Simulation summary

At the DFT (PBEsol) level, Heusler GaCo₂Mn shows a unit cell volume (16 atoms) of 180.9 Å³.

According to r2SCAN+D4, W₃Se₂S₁₂ (P1) has a unit cell volume (17 atoms) of 405.8 Å³ and a volume per atom of 23.87 Å³.

According to MACE-MPA-0 (machine-learned potential), Li₅PO₅ (C2/m) has a unit cell volume of 186.4 Å³ and a number of atoms in the cell of 22.

At the HSE06 hybrid DFT level, Ba8W7N24S (P1) shows a unit cell volume (40 atoms) of 667.2 Å³.

According to DFT (PBEsol), TaZrAl (Cmme) has a unit cell volume of 222.9 Å³, a number of atoms in the cell of 12 and a volume per atom of 18.58 Å³.

At the DFT (PBEsol) level, CSi₃ (R3m) shows a unit cell volume (hexagonal axes, Z = 3) of 171.6 Å³ and a volume per atom of 14.30 Å³.

According to r2SCAN meta-GGA, Rb₂TeO₄ (I4/mmm) has a unit cell volume (14 atoms) of 226.0 Å³.

According to mBEEF, TiNbVW (F-43m) has a unit cell volume of 248.5 Å³ and a number of atoms in the cell of 16.

According to r2SCAN meta-GGA, MoNbSi₄ (P4/mmm) has a unit cell volume (6 atoms) of 83.82 Å³.

At the r2SCAN+rVV10 level, Ba₂SbBr (R3̄m) shows a unit cell volume (hexagonal axes) of 498.7 Å³, a number of atoms in the cell of 12 and a volume per atom of 41.56 Å³.

At the DFT (PBE) level, zinc-blende MgTe shows a unit cell volume (Z = 4) of 275.9 Å³ and a volume per atom of 34.49 Å³.

According to HSEsol, SrLaGaZrO6 (P21) has a unit cell volume of 249.0 Å³ and a number of atoms in the cell of 20.

According to r2SCAN meta-GGA, Na4OsN2S (P4/mmm) has a unit cell volume of 129.6 Å³ and a number of atoms in the cell of 8.

At the r2SCAN meta-GGA level, Al₂SrS₄ (I422) shows a unit cell volume (14 atoms) of 331.1 Å³ and a volume per atom of 23.65 Å³.

According to PET-OMAD-S (machine-learned potential), Al₃Ga₃As₅N (P31m) has a unit cell volume of 241.2 Å³, a number of atoms in the cell of 12 and a volume per atom of 20.10 Å³.

According to r2SCAN meta-GGA, NiThY₂ (Pnma) has a unit cell volume of 436.2 Å³ and a number of atoms in the cell of 16.

According to BEEF-vdW, Cd3Sc3Bi3SeS2 (Cm) has a unit cell volume (Z = 2) of 809.6 Å³.

According to optB88-vdW, CdMg₂O₃ (Immm) has a unit cell volume (Z = 2) of 133.4 Å³.

According to DFT (PBE), Ir₃Fe (Pm3̄m) (remark: not the ground state) has a unit cell volume (4 atoms) of 55.97 Å³ and a volume per atom of 13.99 Å³.

According to PET-OMat-S (machine-learned potential), Nb₂Hf₂ZrN₅ (Imm2) has a unit cell volume of 230.5 Å³ and a number of atoms in the cell of 20.

At the HSE06 hybrid DFT level, Ir₂Ta₂La (Fmmm) shows a unit cell volume (Z = 4) of 421.9 Å³.

According to r2SCAN meta-GGA, MgRuAs (P-62m) has a unit cell volume of 140.2 Å³ and a number of atoms in the cell of 9.

At the HSE06 hybrid DFT level, UY₆O₁₂ (R3̄) shows a unit cell volume (hexagonal axes, 57 atoms) of 797.4 Å³ and a volume per atom of 13.99 Å³.

According to HISS, InSnRbBr₅Cl (P1) (remark: doubtful: the cells may differ in a second way, such as a distortion that only some of them made, so their differences needn't come from the stated change) has a unit cell volume of 337.5 Å³, a number of formula units Z of 1 and a volume per atom of 37.50 Å³.

At the PBE+D3(BJ) level, AuK₂F₅ (Cmcm) shows a unit cell volume (Z = 4) of 730.1 Å³ and a volume per atom of 22.82 Å³.

According to HISS, ordered In₀.₂₅Al₀.₇₅P₀.₅Sb₀.₅ (P3m1) has a unit cell volume of 205.8 Å³ and a number of atoms in the cell of 8.

At the DFT (PBEsol) level, InZnAgTi (Cmm2) shows a unit cell volume of 135.0 Å³, a number of atoms in the cell of 8 and a volume per atom of 16.88 Å³.

At the r2SCAN meta-GGA level, Ga₄Ag₃ (I4/mmm) shows a unit cell volume (Z = 2) of 243.6 Å³.

According to DFT (PBEsol), Cs2RuRh3Sb4 (C222) has a unit cell volume (20 atoms) of 541.6 Å³.

According to DFT (PBEsol), Be₂SrSi₂ (I4/mmm) has a unit cell volume (10 atoms) of 157.9 Å³.

At the r2SCAN meta-GGA level, AlGa₂P₃ (C222) shows a unit cell volume (24 atoms) of 488.0 Å³.

At the r2SCAN+rVV10 level, HfZrNbTe6 (P3m1) shows a unit cell volume (Z = 1) of 265.1 Å³ and a volume per atom of 29.46 Å³.